Calculations on Ag5Pt in Pmmm, #47 with DFT (r2SCAN) yield a volume of the conventional unit cell (6 atoms) of 101.0 Å³ and a volume per atom of 16.83 Å³.

Calculations on hcp elemental tin in P63/mmc, #194 with DFT (PBE) yield a volume of the conventional unit cell (2 atoms) of 55.28 Å³.

With MACE-MPA-0 (machine-learned potential), we obtain for zirconium(IV) silicate (ZrSiO4) in F-43m, #216 a volume of the conventional unit cell of 579.2 Å³, a number of atoms in the cell of 24 and a volume per atom of 24.13 Å³.

Calculations on cubic dimagnesium silicide with PBE+D3 yield a volume of the conventional unit cell (12 atoms) of 248.0 Å³ and a volume per atom of 20.67 Å³.

Calculations on SnSi2Ge3 in P3m1, #156 with MACE-MPA-0 (machine-learned potential) yield a volume of the conventional unit cell (6 atoms) of 145.3 Å³.

Calculations on Y6Rh5Au in Cmmm, #65 with DFT (r2SCAN) yield a volume of the conventional unit cell of 491.0 Å³ and a number of formula units Z of 2.

Calculations on rock-salt LaN in Fm-3m with vdW-DF3-opt2 yield a volume of the conventional unit cell (Z = 4) of 146.6 Å³ and a volume per atom of 18.32 Å³.

Calculations on ScAlN2 in P4/mmm with DFT (PBE) yield a volume of the conventional unit cell (4 atoms) of 40.61 Å³.

With r2SCAN+D4, we obtain for Bi4Se5S in Pm, #6 a volume of the conventional unit cell of 288.6 Å³, a number of formula units Z of 1 and a volume per atom of 28.86 Å³.

Calculations on Ca7Cu8NiO16 in Pmm2, #25 with hybrid DFT (HSE06) yield a volume of the conventional unit cell (32 atoms) of 374.7 Å³.

Calculations on CdMgAsCl in P3m1, #156 with DFT (LDA) yield a volume of the conventional unit cell (Z = 1) of 105.8 Å³.

With EAM (force field), we obtain for PdPt3 in Pm-3m, #221 a volume of the conventional unit cell of 59.63 Å³, a number of formula units Z of 1 and a volume per atom of 14.91 Å³.